Simulation summary

| Compound | Symmetry | Method | Result |
|---|---|---|---|
| SnSbO₂I | No. 107 | SevenNet-0 (machine-learned potential) | unit-cell volume (Z = 2) 223.7 Å³ |
| Mo₅O₁₄Cl₂ | No. 4 | r2SCAN+rVV10 | unit-cell volume 625.8 Å³; number of atoms in the cell 42 |
| HfPt₂Cu | No. 139 | r²SCAN | unit-cell volume 123.6 Å³; number of formula units Z 2 |
| thortveitite-type In2Ge2O7 | C2/m | SevenNet-l3i5 (machine-learned potential) | unit-cell volume 296.8 Å³; number of atoms in the cell 22 |
| GaAl₅SbAs₅ | No. 156 | HSEsol | unit-cell volume (12 atoms) 281.4 Å³ |
| TiVSi₄ | No. 13 | PET-OMat-S (machine-learned potential) | unit-cell volume (Z = 2) 161.6 Å³ |
| TlScThF8 | Amm2 | r2SCAN+rVV10 | unit-cell volume 343.4 Å³; number of formula units Z 2 |
| stannous phosphite (SnHPO₃) | No. 9 | r²SCAN | unit-cell volume (Z = 4) 360.5 Å³ |